palladium fluoride PdF3 in #148; DFT (PBE); unit cell volume (hexagonal axes, Z = 6) 336.5 Å³
TeSeO4 in #84; r2SCAN+rVV10; unit cell volume 362.2 Å³; number of atoms in the cell 24
VRh5 intermetallic in #65; DFT (PBEsol); unit cell volume 160.0 Å³; number of formula units Z 2
strontium titanium tin oxide Sr2TiSnO6 in #225; WC; unit cell volume (Z = 4) 509.6 Å³; volume per atom 12.74 Å³
Cs4CoSiO6 in #38; r2SCAN+U; unit cell volume 520.6 Å³; number of formula units Z 2
tetragonal PbTiO3 in #99; DFT-LDA; unit cell volume 59.96 Å³; number of formula units Z 1; volume per atom 11.99 Å³
Sn7GeO16 in #71; r2SCAN meta-GGA; unit cell volume 563.0 Å³; number of formula units Z 2; volume per atom 11.73 Å³
TiRu2 intermetallic in #227; HISS+SOC; unit cell volume 353.5 Å³; number of formula units Z 8
Nb2CN in R-3m; PET-MAD-S 1.6 (machine-learned potential); unit cell volume (hexagonal axes, Z = 3) 134.3 Å³; volume per atom 11.19 Å³
SnZnSeTe in #160; DFT (PBE); unit cell volume (hexagonal axes, Z = 3) 343.4 Å³; volume per atom 28.61 Å³
Mg3HgSe2Te2 in #160; r2SCAN meta-GGA; unit cell volume (hexagonal axes) 728.6 Å³; number of formula units Z 3
TaWMo intermetallic in #42; DFT (PBEsol); unit cell volume 194.3 Å³; number of atoms in the cell 12
Ga2Al2AsBi3 in #156; BLYP; unit cell volume 266.2 Å³; number of formula units Z 1; volume per atom 33.27 Å³
InCr2BS6 in #2; r2SCAN+rVV10; unit cell volume (20 atoms) 378.8 Å³
sodium lithium aluminum arsenide Na2LiAlAs2 in #72; r2SCAN meta-GGA; unit cell volume 495.8 Å³; number of atoms in the cell 24
Ga5N3P2 in #160; HISS; unit cell volume (hexagonal axes, 30 atoms) 430.3 Å³; volume per atom 14.34 Å³
Sn2CN4 in #41; MS0; unit cell volume (28 atoms) 525.0 Å³
In7GaP5Sb3 in #160; PET-MAD-S 1.6 (machine-learned potential); unit cell volume (hexagonal axes, 48 atoms) 1354 Å³
ScTe in Cmcm; r2SCAN meta-GGA; unit cell volume 408.0 Å³; number of formula units Z 8; volume per atom 25.50 Å³
PbCdO2 in P4/mmm; PET-OMat-S (machine-learned potential); unit cell volume (4 atoms) 64.18 Å³
half-Heusler TiCoAs; DFT (PBE); unit cell volume 176.6 Å³; number of formula units Z 4
lithium radium europium hydride Li2RaEuH6 in #123; r2SCAN meta-GGA; unit cell volume (Z = 1) 121.4 Å³; volume per atom 12.14 Å³
Tl6ZrSi2F18 in #162; r2SCAN meta-GGA; unit cell volume (Z = 1) 429.8 Å³; volume per atom 15.92 Å³
Mg4S2SeTe in #38; SCAN; unit cell volume 413.3 Å³; number of atoms in the cell 16